Calculated properties

TlCdFe$_2$Br$_8$ [P1, triclinic] by r²SCAN+U+rVV10 → magnetization M 0.00 μB per atom
AgOsCl$_6$ [P4$_2$/m, tetragonal] by DFT-r2SCAN → magnetization M 0.00 μB per atom
NbW2 [Fmmm] by DFT-r2SCAN → magnetization M 0.00 μB per atom
NaLi$_2$MoO$_4$ [I-4, tetragonal] by LAK → magnetization M 0.12 μB per atom
AgCu(SeO4)2 [P-1] by r²SCAN+U → magnetization M 0.00 μB per atom
MgHgZn$_2$S$_4$ [I-42m, tetragonal] by r²SCAN+rVV10 → magnetization M 0.00 μB per atom
alpha-Cu3V2O8 [P-1] by r²SCANh → magnetization M 0.00 μB per atom
Mn$_5$Ge [P-3m1, trigonal] by DFT-r2SCAN → magnetization M 0.58 μB per atom